compound & symmetry & functional & unit cell volume (Z = 1) [Å³] & volume per atom [Å³] \\
\hline
SbI$_3$Br$_2$Cl$_6$ & P$\bar{1}$, No. 2 & r²SCAN+D4 & 406.9 & 33.91 \\